Calculated properties

crystal  symmetry  functional  magnetic moment per formula unit [μB]
Hf4FeCo  I422  r²SCAN  0.00
FeCuAl  P4/nmm  optB88-vdW  1.96